## ScTaO4 (space group I41md)
MACE-MPA-0 (machine-learned potential) results
volume of the conventional unit cell: 293.1 Å³
number of atoms in the cell: 24

## Cl3 Cs2 F3 Ga2 (space group R3m)
GGA-PBE results
cell volume V (hexagonal axes): 750.9 Å³
number of formula units Z: 3

## LaCN2Br (space group P21/m)
GGA-PBEsol results
unit cell volume: 164.4 Å³
number of atoms in the cell: 10

## Bi8 O8 S1 Te3 (space group P4/mmm)
GGA-PBEsol results
unit cell volume: 386.2 Å³
number of atoms in the cell: 20

## BaAg2SiS2Te2 (space group C2)
r²SCAN results
volume of the conventional unit cell (16 atoms): 443.6 Å³

## Pt4CuAl3 (space group Pmmm)
r²SCAN results
unit cell volume: 112.3 Å³
number of atoms in the cell: 8
volume per atom: 14.04 Å³

## calcite-type AlBO3 (space group R-3c)
HSE results
unit cell volume (hexagonal axes): 236.8 Å³
number of formula units Z: 6
volume per atom: 7.895 Å³

## Na2PbGeTe2Se2 (space group Fmm2)
r2SCAN+rVV10 results
unit cell volume: 883.3 Å³
number of formula units Z: 4

## Al1 In5 N3 P3 (space group P3m1)
PET-OMat-S (machine-learned potential) results
cell volume: 239.9 Å³
number of atoms in the cell: 12

## Ge1 N1 Na1 (space group P6_3mc)
WC results
unit-cell volume: 86.55 Å³
number of atoms in the cell: 6
volume per atom: 14.43 Å³

## Cu1 Fe2 Pd4 Pt1 (space group Cmmm)
MACE-MPA-0 (machine-learned potential) results
cell volume V (Z = 2): 230.7 Å³

## Ca1 Cu2 S4 Si1 (space group Pc)
r²SCAN results
volume of the unit cell (Z = 2): 321.9 Å³

## Y3AgCu2 (space group P4/mmm)
r²SCAN results
unit-cell volume: 130.9 Å³
number of atoms in the cell: 6

## Cs1 F5 Ti1 (space group Pnma)
r²SCAN results
unit cell volume: 500.6 Å³
number of atoms in the cell: 28

## Co1 Cu3 F12 K2 (space group P-1)
r2SCAN+U results
cell volume (18 atoms): 250.2 Å³

## P1 Zr1 (space group Fm-3m)
PET-OMAD-S (machine-learned potential) results
volume of the unit cell: 143.3 Å³
number of formula units Z: 4